DFT results

monoclinic Pd7Hg3Ba2O14 (space group C2/m)
functional: r2SCAN
ε1 at 633 nm: 11
imaginary part of the dielectric constant at a wavelength of 633 nm: 7.8

orthorhombic SnRu4Hf3 (space group Pmmm)
functional: r2SCAN
ε1 at 633 nm: 12
imaginary part of the dielectric constant at a wavelength of 633 nm: 20

HfTi2N3 (space group Immm)
functional: r2SCAN
ε1 at 633 nm: -9.8
imaginary part of the dielectric constant at a wavelength of 633 nm: 2.8

TaMo6 (space group R-3)
functional: r2SCAN
ε1 at 633 nm: -1.4
imaginary part of the dielectric constant at a wavelength of 633 nm: 28

tetragonal ordered Ca3Ga0.5Al0.5 (space group I4/mmm)
functional: r2SCAN
ε1 at 633 nm: -8.9
imaginary part of the dielectric constant at a wavelength of 633 nm: 5.6

cubic Cr4FeNiS8 (space group F-43m)
functional: r2SCAN
ε1 at 633 nm: 8.2
imaginary part of the dielectric constant at a wavelength of 633 nm: 8.4

monoclinic Sn2Mg3La2 (space group C2/m)
functional: r2SCAN
ε1 at 633 nm: 1.8
imaginary part of the dielectric constant at a wavelength of 633 nm: 22

tetragonal Be2CuNi3 (space group P4/mmm)
functional: r2SCAN
ε1 at 633 nm: -10
imaginary part of the dielectric constant at a wavelength of 633 nm: 20